Task: estimate the r²SCAN result for ScRh6SiAs3 [P-6m2].
Answer: scandium 3d occupation number per atom 1.8, occupied Sc 3d band center relative to the Fermi level -2.82 eV, rhodium 4d occupation number per atom 8.3, occupied Rh 4d band center relative to the Fermi level -3.07 eV, silicon 3p occupation number per atom 2.7 and occupied Si 3p band center relative to the Fermi level -4.82 eV

Task: estimate the r²SCAN result for Ca2LaGa6 [P6/mmm].
Answer: gallium 4p occupation number per atom 2.5 and occupied Ga 4p band center relative to the Fermi level -2.38 eV

Q: What does r²SCAN give for Ta4Ga2CN [P-3m1]?
A: The carbon 2p occupation number per atom is 3.2, the occupied C 2p band center relative to the Fermi level is -5.46 eV, the nitrogen 2p occupation number per atom is 4.1 and the occupied N 2p band center relative to the Fermi level is -6.60 eV.

Q: What does r²SCAN give for YSi3N5 [P212121]?
A: The yttrium 4d occupation number per atom is 1.2, the VBM-referenced center of mass of the occupied Y 4d partial DOS is -2.07 eV, the silicon 3p occupation number per atom is 1.1, the VBM-referenced center of mass of the occupied Si 3p partial DOS is -4.69 eV, the nitrogen 2p occupation number per atom is 4.5 and the VBM-referenced center of mass of the occupied N 2p partial DOS is -2.97 eV.